Computed values

| Compound | Symmetry | Method | Result |
|---|---|---|---|
| SnCdS2 | R-3m | r²SCAN | unit cell volume (hexagonal axes, 12 atoms) 269.8 Å³ |
| LaScZn2 | Fm-3m | DFT-LDA | cell volume V (16 atoms) 340.8 Å³ |